Simulation summary

[band alignment in G0W0 (on r2SCAN's bands)] Ca2Ga2O5 [Ima2], (010) surface (remark: about 1.1 eV less on a face of like energy): surface quasiparticle ionisation energy (IE) from G_0W_0 = 7.96 eV, depth of the G0W0 conduction band minimum below the vacuum level at the most stable surface = 3.12 eV
[band alignment in G0W0 (on r2SCAN's bands)] RbBa2PCl2 [P-3m1], (01-12) surface: surface quasiparticle ionisation energy (IE) from G_0W_0 = 3.88 eV, depth of the G0W0 conduction band minimum below the vacuum level at the most stable surface = 1.17 eV